According to r2SCAN meta-GGA, the V-W-Mo compound VW4Mo4 (space group Fmmm) has a shear modulus of 137 GPa, an elastic modulus (E) of 354 GPa, a Poisson's coefficient ν of 0.29, a calculated density of 13.9 g/cm^3, a bulk modulus of 287 GPa and an elastic anisotropy index Aᵁ of 0.14.
At the r2SCAN meta-GGA level, the copper magnesium aluminum selenide CuMg2AlSe4 (space group I-42m) (T = 300 K) shows a force from third-order IFCs as % of that from second-order IFCs at classical thermal displacements of 21, a 4ph percentage of the scattering rate of heat-carrying modes of 17 and a coherence contribution to lattice thermal conductivity in percent of 2.
According to r2SCAN with HSE06 band edges, substitutional phosphorus on the silicon site (PSi) in osmium silicide Os2Si3 (space group Pbcn) (8d site (0.13, 0.4, 0.4), growth conditions most favorable to the defect) has a defect formation energy E^f for a mid-gap Fermi level of 0.40 eV.
At the HSE06 hybrid DFT level, MnCo2InN (space group P4/mmm) (-1.6% uniaxial strain along [001]) shows a net magnetic moment μ of 1.16 μB per atom.
At the r2SCAN meta-GGA level, ordered SrRu2SiAs0.5P0.5 (space group Amm2) (uniaxially strained by -3% along [010]) (remark: without LO-TO splitting) shows a highest-frequency Γ mode without LO–TO splitting of 411 cm-1.
At the DFT (PBEsol) level, ordered Li2S0.5Se0.5 (space group P4/mmm) shows a bulk elastic modulus of 39 GPa.
At the r2SCAN meta-GGA level, the beryllium arsenide BeAs2 (space group C2/c) shows a bulk elastic modulus of 77 GPa.
At the r2SCAN meta-GGA level, the titanium tin sulfide TiSnS2 (space group R-3m) shows a maximum ρλ over the transport axes of 20.4 ×10⁻¹⁶ Ω m².
At the r2SCAN+rVV10 level, the strontium calcium tin telluride SrCa2Sn3Te6 (space group C2/m) shows an occupied Te 5p band centre relative to the VBM of -2.41 eV.
According to the Bethe-Salpeter equation (on r2SCAN's bands), TlSmW2O8 (space group C2/c) has a BSE-calculated electron–hole binding energy of the lowest-lying spin-singlet exciton of 0.598 eV, an E(first bright exciton) − E(S1) of 0.000 meV, an energy spacing from the lowest singlet exciton (S1) to the first nondark one of 0.000 meV, a total oscillator strength of the first bright excitonic transition of 0.07 per nm³ and a ΔEST of 411.6 meV.
According to HSE06 with spin–orbit coupling, conduction-band electrons in calcium gold fluoride CaAu2F8 (space group I422) has a S at carrier concentration 1e+18 cm⁻³ and T = 600 K of -774 μV K⁻¹, a S at carrier concentration 1e+19 cm⁻³ and T = 600 K of -576 μV K⁻¹, a S at carrier concentration 1e+20 cm⁻³ and T = 600 K of -378 μV K⁻¹ and a S at carrier concentration 1e+21 cm⁻³ and T = 600 K of -187 μV K⁻¹.
At the r2SCAN meta-GGA level, the lanthanum indium arsenide La10In3As3 (space group P-62m) shows a zz component of the In electric-field-gradient tensor in its principal axis system of 3.99 ×10²¹ V/m², an In quadrupolar asymmetry parameter ηQ of 0.04, an In quadrupolar coupling constant CQ (absolute value) of 74.4 MHz, a maximum indium nuclear quadrupole resonance (NQR) frequency of 12.4 MHz, a zz component of the As electric-field-gradient tensor in its principal axis system of 5.56 ×10²¹ V/m² and an As quadrupolar asymmetry parameter ηQ of 0.79.